Computed values

When PbS(100) deposited on InGaP₂(100) [zincblende (110)] is calculated with r²SCAN+rVV10 with HSE06 band edges, the band offset VBM(PbS) − VBM(InGaP₂) is 0.266 eV.

We ran r²SCAN+rVV10 with dielectric-dependent hybrid r²SCAN band edges on cubic CuI(100) deposited on InP(100), lattice match 2 (remark: not checked against measurements) and found that its band offset VBM(CuI) − VBM(InP) is 0.57 eV and its band offset CBM(CuI) − CBM(InP) is 1.98 eV.